Within DFT (LDA), HfSi in Cmmm is found to have a cell volume of 66.09 Å³ and a number of formula units Z of 2.

Within DFT-r2SCAN, ScNbC2 in R-3m is found to have a cell volume (hexagonal axes, Z = 3) of 141.2 Å³.

Ta3W4Mo2As in P4/nmm was studied in DFT-r2SCAN, where its cell volume (Z = 2) equals 328.2 Å³.

LiSc2Cd4Al in P4/mmm was studied in DFT-PBEsol, where its cell volume equals 153.2 Å³ and its number of atoms in the cell equals 8.

Within DFT-PBEsol, Zn2SnSiN4 in Pmn21 is found to have a cell volume of 186.8 Å³, a number of formula units Z of 2 and a volume per atom of 11.68 Å³.

Within r2SCAN+SOC, Zn2ZrN2 in P-3m1 is found to have a cell volume (5 atoms) of 63.11 Å³.

Within DFT-PBEsol, CoNi4Al5 in Cmmm is found to have a cell volume (20 atoms) of 232.8 Å³.

Within r2SCAN+rVV10, C6H15ClN2O in P21 is found to have a cell volume (50 atoms) of 438.0 Å³.

GaAlP2 in P-4m2 was studied in GFN1-xTB (tight binding), where its cell volume equals 175.5 Å³ and its number of formula units Z equals 2.

Within DFT-r2SCAN, ZrTa3B6 in Amm2 is found to have a cell volume of 205.4 Å³ and a number of atoms in the cell of 20.

Within DFT-PBE, Cd2SeTe in P3m1 is found to have a cell volume of 395.4 Å³ and a number of formula units Z of 3.

IrSe2 in Pnma was studied in DFT-r2SCAN, where its cell volume (24 atoms) equals 475.7 Å³ and its volume per atom equals 19.82 Å³.